{"compound": "MgMn4CoNi4", "space_group": "R-3m", "method": "r2SCAN", "unit cell volume (hexagonal axes) [Å³]": 372.3, "number of atoms in the cell": 30, "volume per atom [Å³]": 12.41}
{"compound": "Co3CdN", "space_group": "No. 221", "method": "r2SCAN", "cell volume V (5 atoms) [Å³]": 55.76}
{"compound": "Ag6InSb", "space_group": "No. 139", "method": "MS-PBEl", "unit cell volume [Å³]": 303.7, "number of formula units Z": 2}
{"compound": "MnPd2Pb", "space_group": "No. 225", "method": "MACE-MPA-0 (machine-learned potential)", "unit cell volume (16 atoms) [Å³]": 280.8, "volume per atom [Å³]": 17.55}
{"compound": "Ir3PtSn4", "space_group": "No. 14", "method": "r2SCAN", "conventional cell volume [Å³]": 628.2, "number of formula units Z": 4}
{"compound": "HfP2Se7", "space_group": "No. 15", "method": "r2SCAN+rVV10", "volume of the unit cell (Z = 4) [Å³]": 1127, "volume per atom [Å³]": 28.17}
{"compound": "Co15Au5N4", "space_group": "No. 164", "method": "r2SCAN", "unit cell volume (Z = 1) [Å³]": 275.0}
{"compound": "rocksalt lanthanum monotelluride", "method": "WC", "volume of the unit cell [Å³]": 261.5, "number of atoms in the cell": 8}
{"compound": "SrCuAs", "space_group": "No. 129", "method": "SevenNet-l3i5 (machine-learned potential)", "unit-cell volume [Å³]": 133.9, "number of formula units Z": 2, "volume per atom [Å³]": 22.32}
{"compound": "CdSn4Se5", "space_group": "No. 87", "method": "PBEsol", "volume of the unit cell (20 atoms) [Å³]": 512.5, "volume per atom [Å³]": 25.62}
{"compound": "TaWMo4", "space_group": "Cmmm", "method": "EAM (force field)", "cell volume V (Z = 2) [Å³]": 192.4}
{"compound": "K2CdThTe4", "space_group": "P2/m", "method": "PBEsol", "unit cell volume (Z = 1) [Å³]": 281.6}
{"compound": "BaSrCa4P4", "space_group": "C2/m", "method": "r2SCAN", "unit cell volume [Å³]": 597.9, "number of formula units Z": 2}
{"compound": "SnGe4", "space_group": "No. 74", "method": "HSE06", "conventional cell volume [Å³]": 504.9, "number of formula units Z": 4, "volume per atom [Å³]": 25.24}
{"compound": "Cu2MgIn2S5", "space_group": "Cm", "method": "r2SCAN", "cell volume V (20 atoms) [Å³]": 430.4}
{"compound": "Zn2OTe", "space_group": "No. 122", "method": "r2SCAN", "cell volume [Å³]": 295.7, "number of formula units Z": 4}
{"compound": "CrSbO4", "space_group": "I41md", "method": "r2SCAN+U+rVV10", "unit cell volume (Z = 4) [Å³]": 258.0}
{"compound": "Ba2Ti2O5", "space_group": "No. 123", "method": "MACE-MPA-0 (machine-learned potential)", "conventional cell volume [Å³]": 134.9, "number of atoms in the cell": 9}
{"compound": "DyMgB4", "space_group": "No. 65", "method": "r2SCAN", "unit cell volume [Å³]": 258.0, "number of formula units Z": 4}
{"compound": "Mn6PdAu2", "space_group": "No. 69", "method": "r2SCAN", "volume of the conventional unit cell (Z = 4) [Å³]": 553.0}
{"compound": "Zr6Ti4CuAg", "space_group": "I4/mmm", "method": "HISS", "unit-cell volume [Å³]": 479.9, "number of formula units Z": 2}
{"compound": "Er4O3Br4", "space_group": "No. 25", "method": "r2SCAN+rVV10", "volume of the conventional unit cell [Å³]": 230.7, "number of formula units Z": 1}
{"compound": "KTlGeCl5Br", "space_group": "No. 44", "method": "r2SCAN", "unit cell volume [Å³]": 487.7, "number of formula units Z": 2}
{"compound": "PdPtAg7", "space_group": "No. 174", "method": "PBEsol", "cell volume V (Z = 1) [Å³]": 146.9, "volume per atom [Å³]": 16.33}